Simulation summary

| Formula | Symmetry | Case | Theory | Result |
|---|---|---|---|---|
| ZrNi6Zn6 | Immm | - | r2SCAN | NN Ni–Zn separation 2.41 Å; Ni–Ni nearest-neighbor distance 2.42 Å; NN Zr–Zn separation 2.77 Å |
| AgMn2InS4 | I-42m | at 300 K | r2SCAN | phonon thermal conductivity (κph) 2.3 W m-1 K-1; lattice thermal conductivity κ_pure of isotopically pure material 2.3 W m-1 K-1; lattice contribution to the thermal conductivity with 100 nm grains 1.6 W m-1 K-1; thermal diffusivity α (lattice only) 1.4 mm²/s; isochoric heat capacity Cv 1.66 MJ/(m³ K); heat-capacity-weighted relative anharmonic linewidth (% of phonon frequency) 1.9 |
| Be8HfTa3 | Fmmm | - | HSE06 | theoretical energy gap 0.00 eV |
| MoSeS/PtTeS bilayer | - | - | r2SCAN+rVV10 | binding energy Eb 16.5 meV/Å²; interlayer spacing 3.28 Å; interfacial dipole step ΔV -0.110 eV |